First-principles data

o-lithium manganese(III) oxide
functional: r²SCAN+U and HSE06
ε_s: 27.3